In2PSb (P-4m2, No. 115) by MACE-MPA-0+D3(BJ) (machine-learned potential) → cell volume 120.4 Å³, number of atoms in the cell 4, volume per atom 30.10 Å³
CuAgBiF8 (Cm, No. 8) by rev-vdW-DF2 → cell volume 327.2 Å³, number of formula units Z 2
NbTi2Ni2Si3 (Pm) by GGA-PBEsol → cell volume (8 atoms) 109.8 Å³, volume per atom 13.72 Å³
NaLaZr2O6 (C2/c) by r²SCAN → cell volume (Z = 4) 679.2 Å³
SrCaNb2B8 (Immm, No. 71) by GGA-PBEsol → cell volume 255.1 Å³, number of formula units Z 2, volume per atom 10.63 Å³
Ir2As (Fm-3m) by r²SCAN → cell volume 187.9 Å³, number of formula units Z 4
PaOI3 (Pnma) by r2SCAN+rVV10 → cell volume 695.2 Å³, number of atoms in the cell 20
GeSiCSn (Pmm2, No. 25) by GGA-PBEsol → cell volume 71.72 Å³, number of atoms in the cell 4, volume per atom 17.93 Å³
orthorhombic Cs2SO4 by PET-MAD (a learned potential that was trained on r2SCAN), at its own relaxed structure and not DFT's → cell volume 563.1 Å³, number of atoms in the cell 28
Nb2AlC MAX phase (P63/mmc, No. 194) by r²SCAN → cell volume (Z = 2) 116.3 Å³
Cd3Pb (Pm-3m) by GGA-PBEsol → cell volume 94.98 Å³, number of atoms in the cell 4
MgAl2Si2 (P-3m1, No. 164) by r2SCAN-L → cell volume (Z = 1) 93.94 Å³, volume per atom 18.79 Å³
CaZn3Si2 (C2/m, No. 12) by r²SCAN → cell volume 427.0 Å³, number of formula units Z 4
stannite Cu2CdSnS4 (I-42m) by GGA-PBE → cell volume (Z = 2) 349.0 Å³
Pt2ZnCu5 (I4/mmm) by HSE → cell volume (Z = 2) 207.6 Å³
SrCaF4 (P4/mmm, No. 123) by PET-OMAD-S (machine-learned potential) → cell volume (18 atoms) 262.3 Å³
NaAuF4 (I4/mcm, No. 140) by SevenNet-l3i5 (machine-learned potential) → cell volume (24 atoms) 356.2 Å³
Fe5Si (Cmmm, No. 65) by r²SCAN (remark: doubtful: it relaxed to a cell whose proportions differ from the given one's by over 8%) → cell volume (12 atoms) 138.5 Å³
MnSi (Pm-3m, No. 221) by rSCAN → cell volume 21.40 Å³, number of formula units Z 1
CrCo2NiN (P4/mmm) by SevenNet-l3i5 (machine-learned potential) → cell volume (5 atoms) 51.31 Å³, volume per atom 10.26 Å³
Sn3(PO4)F3 (R3) by r²SCAN → cell volume (hexagonal axes, Z = 3) 574.5 Å³
CaCdOS (P63mc, No. 186) by r²SCAN → cell volume 156.3 Å³, number of atoms in the cell 8, volume per atom 19.54 Å³
4H-SiC by GGA-PBEsol → cell volume (8 atoms) 82.67 Å³
Zr3NbCN3 (Amm2, No. 38) by PET-OMat-S (machine-learned potential) → cell volume 192.9 Å³, number of atoms in the cell 16